| Crystal | Space group | Method | Unit cell volume (18 atoms) [Å³] |
|---|---|---|---|
| In4 La2 Pb2 Rh1 | #139 | r2SCAN meta-GGA | 486.2 |